Q: What does r2SCAN give for GaAuPt6 (P4/mmm, No. 123)?
A: The plasma energy ħω_p is 5.63 eV, the Fermi velocity v_F (rms) is 4.32 ×10⁵ m/s, the interconnect figure of merit ρλ is 7.28 ×10⁻¹⁶ Ω m², the plasma frequency along the direction where it is lowest is 5.42 eV, the highest plasma frequency ω_p in any direction is 5.73 eV and the product of bulk resistivity and mean free path (ρ_0λ) along the optimal axis is 7.14 ×10⁻¹⁶ Ω m².

Task: estimate the r2SCAN result for Pt4HfLa2Si3 (P-4m2, No. 115).
Answer: plasma energy ħω_p 3.20 eV, Fermi velocity v_F (rms) 3.70 ×10⁵ m/s, interconnect figure of merit ρλ 20.6 ×10⁻¹⁶ Ω m², plasma frequency along the direction where it is lowest 1.97 eV, highest plasma frequency ω_p in any direction 3.66 eV and product of bulk resistivity and mean free path (ρ_0λ) along the optimal axis 16.4 ×10⁻¹⁶ Ω m²